DFT results

crystal; symmetry; method; cell volume V [Å³]; number of atoms in the cell
NaHClF; Pmn21; AM05; 134.8; 8